Computed values

[r²SCAN+rVV10] TlKBr4 (#19), (101) face: surface energy = 0.17 J/m2
[r²SCAN+SOC] Ga2ZnY (#123), neutral Zn vacancy defect, 32-atom simulation cell: density of states within about 0.4 eV of the Fermi level = 0.360 states/eV per atom
[r2SCAN] La2Ni4SnAs3 (P-4m2): mean interband ε2 from 800 to 2500 nm = 25
[r²SCAN+rVV10] NpCdCsSe3 (#63): sizes of spin moments (with spin-orbit coupling, Np) = 3.63 μB, net spin moment (with spin-orbit coupling) = 3.88 μB per formula unit